[G0W0 with the Bethe-Salpeter equation (from r²SCAN)] rhombohedral AgLiF₂ (R-3m): energy of the lowest-lying direct excitonic state at the G₀W₀+BSE level = 4.04 eV, theoretical E_b of the optical-gap exciton = 1.33 eV